Formula	Symmetry	System	Method	Remark	Result
hexagonal Ta4AuSiC2	P-6m2	-	DFT (r2SCAN)	-	principal component of the electric field gradient at the silicon site -4.19 ×10²¹ V/m²; ηQ(Si) 0.00
cubic HfCuAuIn	F-43m	-	DFT (r2SCAN)	metallic, and in good metals electrons carry most of the heat	electronic thermal conductivity LσT at 300 K (Wiedemann–Franz) 33 W/(m·K); B/G 4.05; speed of sound (longitudinal) 3.80 km s⁻¹; vt 1.64 km s⁻¹; average sound velocity 1.85 km s⁻¹; characteristic Debye temperature Θ 211 K; minimum lattice contribution to the thermal conductivity 0.58 W/(m·K)
monoclinic C6H5N3O	P21/c	-	r2SCAN+rVV10	-	distance between the nearest hydrogen and nitrogen atoms 1.04 Å; distance between the nearest carbon and hydrogen atoms 1.08 Å; distance between the nearest carbon and oxygen atoms 1.25 Å; distance between the nearest carbon and nitrogen atoms 1.30 Å
cubic CaF2	Fm-3m	calcium–fluorine divacancy (V(Ca)–V(F))	DFT (r2SCAN)	the host may rearrange around v_Ca–v_F(+2); a lower state of v_Ca–v_F(+2) may be missing; the host may rearrange around v_Ca(+1); a lower state of v_Ca(+1) may be missing	binding energy Eb ((V(Ca)-V(F))[2+] from V(Ca)[+] + V(F)[+], > 0 is attractive) 0.07 eV
C14 Laves phase EuMg2	-	-	DFT (r2SCAN)	-	imaginary part of the interband dielectric function at 3 eV 6.9; imaginary part of the interband dielectric function at 5 eV 2.8
orthorhombic TiSn7O16	Immm	vacancy on the titanium sublattice (V(Ti))	hybrid DFT (HSE06)	-	(+/0) thermodynamic transition level above the valence band edge 1.12 eV; (+/0) thermodynamic transition level below the conduction band edge 2.27 eV; (0/-) thermodynamic transition level above the valence band edge 1.96 eV; (0/-) thermodynamic transition level below the conduction band edge 1.43 eV; (-/3-) thermodynamic transition level above the valence band edge 2.02 eV; (-/3-) thermodynamic transition level below the conduction band edge 1.37 eV
orthorhombic K3OCl	Pnma	-	r2SCAN and r2SCAN+rVV10	-	static relative permittivity 8.7
monoclinic La5Ru2	C2/c	-	DFT (r2SCAN)	-	La-5d N(EF) per eV per La atom 0.91; La-4f N(EF) per eV per La atom 0.080; Ru-4d N(EF) per eV per Ru atom 0.36
orthorhombic Ti3TaZn2	Pmmm	-	DFT (r2SCAN)	-	free-carrier plasma frequency 3.65 eV; Fermi velocity vF (rms) 3.41 ×10⁵ m/s; λ × ρ0 13.5 ×10⁻¹⁶ Ω m²; ωp,min 2.07 eV; plasma frequency along the direction where it is highest 4.47 eV; ρ0λ along the best axis 9.25 ×10⁻¹⁶ Ω m²
hexagonal CaNiAsH2	P63/mmc	-	DFT (r2SCAN)	-	principal component of the electric field gradient at the calcium site 0.44 ×10²¹ V/m²; ηQ(Ca) 0.00; Ca quadrupolar coupling constant CQ (absolute value) 0.435 MHz; highest ν_NQR(Ca) 0.093 MHz; principal component of the electric field gradient at the nickel site 1.94 ×10²¹ V/m²; ηQ(Ni) 0.00
SrBiSe3	C2/m	-	r2SCAN+rVV10	-	Bi quadrupolar coupling constant CQ (absolute value) 308 MHz; highest ν_NQR(Bi) 51.1 MHz
tetragonal Ag2MgSnS4	I-4	at a temperature of 300 K	DFT (r2SCAN)	-	50% quantile of the κL-weighted phonon frequency distribution 23 cm⁻¹; 90% quantile of the κL-weighted phonon frequency distribution 93 cm⁻¹